Calculated properties

monoclinic zirconium oxide (P2₁/c, #14), C_{O}–Fᵢ complex | PBE0 (remark: C_O–F_i(+4) can rearrange into a lower defect; C_O–F_i(+3) can rearrange into a lower defect; C_O–F_i can rearrange into a lower defect) | (+4/+3) defect level above the top of the valence band 2.35 eV